DFT results

MgHfN2 [R-3m] was studied in r²SCAN, where its conventional cell volume (hexagonal axes) equals 133.4 Å³ and its number of formula units Z equals 3.
Within r²SCAN, niobium dicarbide [P6/mmm] is found to have a conventional cell volume of 27.22 Å³ and a number of atoms in the cell of 3.
Li4Y3Ge4 [Immm] was studied in r²SCAN, where its unit-cell volume equals 412.5 Å³ and its number of atoms in the cell equals 22.
Within r2SCAN+D3(BJ), FrCsIn2S4 [C2] is found to have a unit-cell volume of 551.0 Å³, a number of atoms in the cell of 16 and a volume per atom of 34.44 Å³.
Within PET-MAD-S 1.6 (machine-learned potential), SrSeF6 [C2/m] (remark: doubtful: it relaxed to a cell whose proportions differ from the given one's by over 8%) is found to have a volume of the unit cell (16 atoms) of 289.0 Å³.
Within LAK, ordered Sn0.5Si0.5C [P-4m2] is found to have a unit cell volume of 52.83 Å³ and a number of atoms in the cell of 4.
Ta2Mo2Se5Te3 [P3m1] was studied in PBE+D3(BJ), where its unit cell volume equals 263.5 Å³ and its number of atoms in the cell equals 12.
Ni3As2O8 [Cmce] was studied in PBE+U, where its cell volume V equals 567.3 Å³ and its number of formula units Z equals 4.
epsilon-titanium(II) oxide was studied in WC, where its volume of the unit cell (Z = 3) equals 61.06 Å³.
Within r2SCAN+rVV10, D88 pentatitanium trisilicide is found to have a volume of the conventional unit cell of 243.8 Å³, a number of formula units Z of 2 and a volume per atom of 15.24 Å³.
CaLa3C [P21/c] was studied in r²SCAN, where its cell volume (20 atoms) equals 669.6 Å³.
Within PBEsol, AlBP2 [Cm] is found to have a unit-cell volume (16 atoms) of 251.1 Å³ and a volume per atom of 15.70 Å³.
barium metatitanate [P3m1] was studied in PBEsol, where its unit cell volume (5 atoms) equals 67.44 Å³.
Within HSE06+D3, face-centered cubic Rn is found to have a volume of the unit cell (4 atoms) of 308.2 Å³ and a volume per atom of 77.05 Å³.
In2GaSb2Bi [Imm2] was studied in WC, where its cell volume V equals 401.9 Å³ and its number of atoms in the cell equals 12.
Within r2SCAN+D3(BJ)-ATM, MgAl2Se2S2 [P2] is found to have a cell volume (7 atoms) of 162.3 Å³ and a volume per atom of 23.19 Å³.